DFT results

Within HSE, GePd$_8$Sn (#12) is found to have a unit cell volume of 332.9 Å³, a number of formula units Z of 2 and a volume per atom of 16.65 Å³. Within r²SCAN, Y6O3N2 (C2/m) is found to have a unit cell volume (22 atoms) of 346.1 Å³. Zn8Al (I4/mmm) was studied in r2SCAN+rVV10, where its unit cell volume (18 atoms) equals 258.5 Å³. ordered Ba$_{0.75}$Ca$_{0.25}$Se (#221) was studied in GGA-PBEsol, where its unit cell volume (8 atoms) equals 264.9 Å³. Au$_2$Ni$_2$Y$_3$ (#2) was studied in GGA-PBEsol, where its unit cell volume (Z = 1) equals 142.7 Å³. CsF$_6$InMg (#74) was studied in r²SCAN, where its unit cell volume equals 605.5 Å³ and its number of formula units Z equals 4. Within rev-vdW-DF2, PdTiZr (#129) is found to have a unit cell volume (6 atoms) of 106.8 Å³. MgSnPBi (I212121) was studied in r²SCAN, where its unit cell volume equals 485.2 Å³ and its number of formula units Z equals 4. Within r2SCAN+rVV10, antifluorite K2PtCl6 (Fm-3m) is found to have a unit cell volume (Z = 4) of 901.1 Å³. ordered SnTe$_{0.125}$S$_{0.875}$ (#8) was studied in r2SCAN+rVV10, where its unit cell volume (32 atoms) equals 829.2 Å³. Within GGA-PBEsol, Ag3Cu3Sn2 (R3m) is found to have a unit cell volume (hexagonal axes) of 390.4 Å³, a number of formula units Z of 3 and a volume per atom of 16.27 Å³. Within GGA-PBEsol, actinium nitride (AcN) (#186) is found to have a unit cell volume of 96.97 Å³ and a number of atoms in the cell of 4.